Simulation summary

At the r²SCAN+rVV10 level, PdReP2 (C2/m) shows a ΔE_f of -0.29 eV/atom.

According to HSE06+D3, SbAsSe3 (Pnma) has a ΔE_f of -0.19 eV/atom.

According to DFT-r2SCAN, Er2Sr3O5Br2 (I4/mmm) has a ΔE_f of -3.21 eV/atom.

At the SevenNet-0 (machine-learned potential) level, Co6IrTa (P4/mmm) shows a ΔE_f of -0.10 eV/atom.

According to DFT-r2SCAN, RbPu(CO3)2 (C2/c) has a ΔE_f of -2.21 eV/atom.

At the DFT-HSE06 level, CuAg2VS3Se (Cm) shows a ΔE_f of -0.56 eV/atom.

According to DFT-r2SCAN, HfV2O7 (hafnium pyrovanadate) (P6_3/mmc) has a ΔE_f of -2.91 eV/atom.

At the DFT-r2SCAN level, BaTi3Ga5 (Pmma) shows a ΔE_f of -0.48 eV/atom.

At the r²SCANh level, defect stannite In2HgTe4 shows a ΔE_f of -0.45 eV/atom.

According to DFT-r2SCAN, LaCoGa (P4/nmm) has a ΔE_f of -0.41 eV/atom.

At the DFT-r2SCAN level, AuPd5H4 (C2/m) shows a ΔE_f of -0.10 eV/atom.

According to DFT-PBEsol, Mg3S2Te (Cm) has a ΔE_f of -1.17 eV/atom.

At the DFT-HSE06 level, Cu3KCsRbP2 (R-3m) (superlattice with a 2 + 2 repeat) shows a ΔE_f of -0.37 eV/atom.

At the revTPSS level, ZrHfGe2O8 (C2/m) (remark: doubtful: it includes the strain energy of another functional's geometry) shows a ΔE_f of -2.49 eV/atom.

According to r²SCAN+rVV10, La4AuTeSe2 (P2/m) has a ΔE_f of -1.77 eV/atom.

According to r²SCAN+rVV10, C5H4O3N2 (Cmc2_1) has a ΔE_f of -0.49 eV/atom.